First-principles data

crystal; symmetry; theory; result
orthorhombic Na3AlSb2; Ibam, #72; r²SCAN+rVV10; "electrons per atom (filled shells, Al 3p) 2.0; electrons per atom (filled shells, Sb 5s) 1.6; band centre from the valence band top (filled shells, Sb 5s) -8.40 eV; electrons per atom (filled shells, Sb 5p) 4.2; band centre from the valence band top (filled shells, Sb 5p) -1.51 eV"
Ti3Mn2Au; P4/mmm; DFT (r2SCAN); "electrons per atom (filled shells, Ti 3d) 2.9; band centre from the Fermi level (filled shells, Ti 3d) -1.72 eV; electrons per atom (filled shells, Mn 3d) 5.8; band centre from the Fermi level (filled shells, Mn 3d) -2.23 eV; electrons per atom (filled shells, Au 5d) 9.6; band centre from the Fermi level (filled shells, Au 5d) -5.32 eV"
Ag6Au2Sb; Immm; DFT (r2SCAN); "electrons per atom (filled shells, Sb 5p) 3.7; band centre from the Fermi level (filled shells, Sb 5p) -3.73 eV"
monoclinic NaBiSn2Br8; P2/m, #10; r²SCAN+rVV10; "electrons per atom (filled shells, Br 4p) 5.4; band centre from the valence band top (filled shells, Br 4p) -2.46 eV"
SnGeMoO6; P42nm; DFT (r2SCAN); "electrons per atom (filled shells, Sn 5s) 0.6; band centre from the valence band top (filled shells, Sn 5s) -8.79 eV; electrons per atom (filled shells, Sn 5p) 0.9; band centre from the valence band top (filled shells, Sn 5p) -6.49 eV; electrons per atom (filled shells, Ge 4s) 0.6; band centre from the valence band top (filled shells, Ge 4s) -9.92 eV"
cubic Mg2PtAg; Fm-3m, #225; DFT (r2SCAN); "electrons per atom (filled shells, Pt 5d) 9.5; band centre from the Fermi level (filled shells, Pt 5d) -3.15 eV; electrons per atom (filled shells, Ag 4d) 9.9; band centre from the Fermi level (filled shells, Ag 4d) -5.52 eV"
monoclinic C5H5BrCuN3O2; P21/c, #14; r²SCAN+rVV10; "electrons per atom (filled shells, N 2p) 3.0; band centre from the valence band top (filled shells, N 2p) -7.26 eV; electrons per atom (filled shells, H 1s) 0.5; band centre from the valence band top (filled shells, H 1s) -7.95 eV; electrons per atom (filled shells, Br 4p) 5.5; band centre from the valence band top (filled shells, Br 4p) -3.63 eV"
monoclinic Na3Pa2NpSe6; C2/m, #12; r²SCAN+rVV10; "electrons per atom (filled shells, Se 4p) 4.6; band centre from the Fermi level (filled shells, Se 4p) -3.77 eV"
RbIn2NpBr6; R3; r²SCAN+U; "electrons per atom (filled shells, Np 5f) 4.2; band centre from the valence band top (filled shells, Np 5f) -0.37 eV; electrons per atom (filled shells, Br 4p) 5.4; band centre from the valence band top (filled shells, Br 4p) -2.45 eV"
orthorhombic Rb2Co2O3; Pnma, #62; r²SCAN+U; "electrons per atom (filled shells, Rb 4p) 6.0; band centre from the valence band top (filled shells, Rb 4p) -10.93 eV; electrons per atom (filled shells, Co 3d) 7.2; band centre from the valence band top (filled shells, Co 3d) -3.26 eV; electrons per atom (filled shells, O 2p) 5.2; band centre from the valence band top (filled shells, O 2p) -3.09 eV"
tetragonal Cs2CuCdBr6; I4/mmm, #139; r²SCAN+U+rVV10; "electrons per atom (filled shells, Br 4p) 5.6; band centre from the valence band top (filled shells, Br 4p) -1.59 eV"
ScNi5P2; Immm; DFT (r2SCAN); "electrons per atom (filled shells, Sc 3d) 1.9; band centre from the Fermi level (filled shells, Sc 3d) -2.69 eV; electrons per atom (filled shells, Ni 3d) 8.8; band centre from the Fermi level (filled shells, Ni 3d) -2.39 eV; electrons per atom (filled shells, P 3p) 3.9; band centre from the Fermi level (filled shells, P 3p) -5.64 eV"
monoclinic Sc5Pd2Pt5; C2/m, #12; DFT (r2SCAN); "electrons per atom (filled shells, Sc 3d) 1.8; band centre from the Fermi level (filled shells, Sc 3d) -2.95 eV; electrons per atom (filled shells, Pd 4d) 9.3; band centre from the Fermi level (filled shells, Pd 4d) -3.27 eV; electrons per atom (filled shells, Pt 5d) 9.0; band centre from the Fermi level (filled shells, Pt 5d) -3.59 eV"
triclinic Tl2MoI4Cl2; P-1, #2; r²SCAN+U+rVV10; "electrons per atom (filled shells, Tl 6s) 2.0; band centre from the valence band top (filled shells, Tl 6s) -3.92 eV; electrons per atom (filled shells, Tl 6p) 0.9; electrons per atom (filled shells, Mo 4d) 4.7; band centre from the valence band top (filled shells, Mo 4d) -2.77 eV; electrons per atom (filled shells, I 5p) 5.1"
ScZrPd2Sn2; R3m; DFT (r2SCAN); "electrons per atom (filled shells, Sn 5s) 1.4; band centre from the Fermi level (filled shells, Sn 5s) -7.23 eV; electrons per atom (filled shells, Sn 5p) 3.1; band centre from the Fermi level (filled shells, Sn 5p) -2.09 eV"
orthorhombic YZr2In; Cmcm, #63; DFT (r2SCAN); "electrons per atom (filled shells, Y 4d) 1.8; band centre from the Fermi level (filled shells, Y 4d) -1.28 eV; electrons per atom (filled shells, Zr 4d) 3.0; band centre from the Fermi level (filled shells, Zr 4d) -1.20 eV; electrons per atom (filled shells, In 5s) 1.2; band centre from the Fermi level (filled shells, In 5s) -5.52 eV"
Zr4PtCu; Cmmm; DFT (r2SCAN); "electrons per atom (filled shells, Zr 4d) 3.1; band centre from the Fermi level (filled shells, Zr 4d) -1.84 eV; electrons per atom (filled shells, Pt 5d) 8.9; band centre from the Fermi level (filled shells, Pt 5d) -4.21 eV; electrons per atom (filled shells, Cu 3d) 9.7; band centre from the Fermi level (filled shells, Cu 3d) -3.38 eV"
Pd2PtCu; Cmcm; DFT (r2SCAN); "electrons per atom (filled shells, Pd 4d) 9.3; band centre from the Fermi level (filled shells, Pd 4d) -2.71 eV; electrons per atom (filled shells, Pt 5d) 9.0; band centre from the Fermi level (filled shells, Pt 5d) -3.08 eV; electrons per atom (filled shells, Cu 3d) 9.8; band centre from the Fermi level (filled shells, Cu 3d) -2.10 eV"
Bi6VO12; R-3; DFT (r2SCAN); "electrons per atom (filled shells, Bi 6s) 1.7; band centre from the Fermi level (filled shells, Bi 6s) -8.13 eV; electrons per atom (filled shells, Bi 6p) 1.3; band centre from the Fermi level (filled shells, Bi 6p) -3.76 eV; electrons per atom (filled shells, V 3d) 2.9; band centre from the Fermi level (filled shells, V 3d) -3.45 eV"
monoclinic C4H9NO; P21/c, #14; r²SCAN+rVV10; "electrons per atom (filled shells, C 2p) 2.8; band centre from the valence band top (filled shells, C 2p) -3.94 eV; electrons per atom (filled shells, H 1s) 0.7; band centre from the valence band top (filled shells, H 1s) -4.51 eV; electrons per atom (filled shells, O 2p) 4.7; band centre from the valence band top (filled shells, O 2p) -2.37 eV"
WRuP; Pnma; DFT (r2SCAN); "electrons per atom (filled shells, W 5d) 5.1; band centre from the Fermi level (filled shells, W 5d) -2.99 eV; electrons per atom (filled shells, Ru 4d) 7.3; band centre from the Fermi level (filled shells, Ru 4d) -3.29 eV; electrons per atom (filled shells, P 3p) 3.4; band centre from the Fermi level (filled shells, P 3p) -5.90 eV"
Y3RhIn2Al3; P-62m; DFT (r2SCAN); "electrons per atom (filled shells, Y 4d) 2.0; band centre from the Fermi level (filled shells, Y 4d) -1.92 eV; electrons per atom (filled shells, Rh 4d) 8.4; band centre from the Fermi level (filled shells, Rh 4d) -2.44 eV; electrons per atom (filled shells, In 5s) 1.1; band centre from the Fermi level (filled shells, In 5s) -5.92 eV"
triclinic C13H10F2N2O3; P-1, #2; r²SCAN+rVV10; "electrons per atom (filled shells, C 2p) 2.6; band centre from the valence band top (filled shells, C 2p) -4.76 eV; electrons per atom (filled shells, H 1s) 0.6; band centre from the valence band top (filled shells, H 1s) -5.88 eV; electrons per atom (filled shells, O 2p) 4.7; band centre from the valence band top (filled shells, O 2p) -2.86 eV"
hexagonal Zr2Al3C4; P63/mmc, #194; DFT (r2SCAN); "electrons per atom (filled shells, Zr 4d) 2.8; electrons per atom (filled shells, Al 3p) 1.5; electrons per atom (filled shells, C 2p) 3.7; band centre from the Fermi level (filled shells, C 2p) -3.72 eV"